Simulation summary

rock-salt strontium monotelluride by r2SCAN+D3(BJ) => unit cell volume 296.5 Å³, number of formula units Z 4
Hg₃ZnSTe₃ [#160] by PBEsol => unit cell volume (hexagonal axes, 24 atoms) 726.0 Å³
SrCaPtLi [Cm] by r2SCAN => unit cell volume 725.4 Å³, number of atoms in the cell 24
DyPaNi₂B₈ (dysprosium protactinium nickel boride) [#139] by r2SCAN => unit cell volume (Z = 4) 481.0 Å³, volume per atom 10.02 Å³
In₆PoO₁₂ [#148] by r2SCAN => unit cell volume (hexagonal axes, 57 atoms) 722.8 Å³
NaYbS₂ (sodium ytterbium sulfide) [#166] by r2SCAN (remark: in a magnetic state that probably isn't this functional's lowest, since another run in it finds one of lower formation energy) => unit cell volume (hexagonal axes) 268.7 Å³, number of formula units Z 3
GST-225 (Ge₂Sb₂Te₅) [#8] by r2SCAN (remark: doubtful: the k-mesh, or the interpolation on it, may be too coarse) => unit cell volume 578.6 Å³, number of atoms in the cell 18
Ac₂NiMnO₆ (actinium nickel manganese oxide) [#148] by HSE06 => unit cell volume (hexagonal axes) 360.3 Å³, number of atoms in the cell 30
Zr2TiPd3Zn6 [Imm2] by r2SCAN => unit cell volume (24 atoms) 373.0 Å³
Cu3BiSe4 [I-42m] by r2SCAN => unit cell volume 374.2 Å³, number of atoms in the cell 16
W₄Nb₂C₃Si₃ [#156] by r2SCAN+SOC => unit cell volume (Z = 1) 155.0 Å³, volume per atom 12.91 Å³
Sr₄PBiO [#107] by PBEsol => unit cell volume (14 atoms) 401.3 Å³
Hf-Al compound Hf₂Al [#140] by PET-OMat-S (machine-learned potential) => unit cell volume (Z = 4) 244.5 Å³
Na₂H₂Cl₃F [#6] by PBEsol => unit cell volume (Z = 1) 149.9 Å³, volume per atom 18.74 Å³
PtSeS [P3m1] by rev-vdW-DF2 => unit cell volume 57.56 Å³, number of atoms in the cell 3
Sn₃TaC (tin tantalum carbide) [#221] by HSE06 => unit cell volume 98.00 Å³, number of atoms in the cell 5